Simulation summary

N-type conduction in CuHg2GaTe4 (space group No. 121) was studied in r2SCAN+SOC (remark: The undoped crystal's own electrons and holes change the coefficient by 10 μV/K or more up to 10¹⁸ per cm³ at 300 K, up to 10¹⁸ at 600 K and up to 10¹⁹ at 900 K, and the second set's often at heavier doping and lower temperature too. Those values hang on the gap, and on giving electrons and holes the same relaxation time. r2SCAN usually makes a gap too narrow), where its Seebeck coefficient at 300 K and a carrier concentration of 1e+18 cm⁻³ equals -94 μV/K and its Seebeck coefficient at 300 K and a carrier concentration of 1e+19 cm⁻³ equals -41 μV/K.